Computed values

crystal; symmetry; theory; result
tetragonal MoW8; I4/mmm; MACE-MPA-0 (machine-learned potential); "volume of the conventional unit cell 287.5 Å³; number of atoms in the cell 18"
PrGa2Al2; I4/mmm; SevenNet-0 (machine-learned potential); "volume of the conventional unit cell 203.0 Å³; number of formula units Z 2"
trigonal YScIn2O6; P-3m1; PBE; "volume of the conventional unit cell 138.3 Å³; number of formula units Z 1"
orthorhombic Al4P2BiSb; Pmm2; PBEsol; "volume of the conventional unit cell 200.3 Å³; number of formula units Z 1"